First-principles data

* In(101)/CaF2(111) interface: r2SCAN+rVV10 (remark: this method failed a lab check: work of separation) work of separation 0.289 J/m²
* V5Si (space group Cmmm): rMS-RPBEl (remark: doubtful: it includes the strain energy of another functional's geometry) formation energy from the elements -0.27 eV atom⁻¹
* V6IrAs (space group Pm-3): DFT-r2SCAN color coordinate L* 84, CIELAB a* 0.00, b* (CIELAB color) 2, C* 2
* spinel CdFe2O4 (space group Fd-3m), on the r2SCAN+U structure: LC-ωPBE computed bandgap 8.77 eV; vs measured: band gap = 2.3 eV (n-type electrode)
* Cs2SnCl2At2 (space group I4/mmm), Ga substitutional on Sn, 1 in 5: B1WC (remark: doubtful) total spin moment per cell 1 μ_B, largest on-site spin moment 0.290 μ_B
* Ba2Ca2Sb2Se (space group I4/mmm): DFT-r2SCAN orientationally averaged effective hole mass (harmonic average) 0.488 m0
* C12H24N2O6S2V (space group P1): r2SCAN+rVV10 elastic stiffness constant C24 -1.1 GPa, elastic stiffness constant C25 1.9 GPa, elastic stiffness constant C26 1.8 GPa, elastic stiffness constant C34 1.9 GPa, elastic stiffness constant C35 1.7 GPa, elastic stiffness constant C36 -0.6 GPa
* AgNiF6 (space group P-1): Boltzmann equation in r2SCAN (remark: without scattering by spins) ratio of κ_L in the most conductive direction to that in the least conductive at 300 K (Boltzmann transport, r²SCAN) 1.35, smallest principal value of the lattice thermal conductivity tensor at 300 K from the Boltzmann transport equation with r²SCAN 2.02 W/m-K, isotropic average of the lattice thermal conductivity at 300 K at the r2SCAN level 2.4 W/m-K
* PbFI on GeH: r2SCAN+rVV10 binding energy between the layers 7.20 meV/Å^2, interface spacing 2.88 angstrom, interfacial dipole step ΔV -0.0871 eV
* P42/mnm TaO2(100) on Ia-3 Lu2O3(110): r2SCAN+rVV10 minimum interfacial distance 1.88 angstrom, interface dipole barrier 2.42 eV
* alpha-nickel(II) molybdate (space group C2/m): r2SCAN+U elastic stiffness constant C46 5.0 GPa
* EuPd2Ge (space group Pnma): DFT-r2SCAN EFG V_zz (Eu) 9.79 ×10²¹ V/m², EFG asymmetry parameter η at the Eu site 0.54, unsigned quadrupole coupling constant (QCC) of Eu 214 MHz, Eu NQR frequency ν_NQR (highest line) 61.0 MHz, EFG V_zz (Pd) 6.92 ×10²¹ V/m², EFG asymmetry parameter η at the Pd site 0.78
* Tl2CuBrCl2 (space group Cmmm): DFT-r2SCAN V/N 28.4 Å³/atom
* tetragonal GeO2(100)/Bi2Te2Se(0001) interface: r2SCAN+rVV10 work of separation 0.242 J/m², minimum interfacial distance 3.14 angstrom, interface dipole barrier 0.663 eV
* junction between HgZnS (Hg content 37.5%) and AlAsP (P content 31.25%) on GaAs(110): HSE06 + spin-orbit coupling band offset VBM(first layer) − VBM(second layer) -0.543 eV, computed band gap of the first layer 1.797 eV, computed band gap of the second layer 1.983 eV
* magnesium dihydride (space group Pbca): DFT-r2SCAN EFG V_zz (Mg) 0.89 ×10²¹ V/m², EFG asymmetry parameter η at the Mg site 0.24, unsigned quadrupole coupling constant (QCC) of Mg 4.28 MHz, Mg NQR frequency ν_NQR (highest line) 1.27 MHz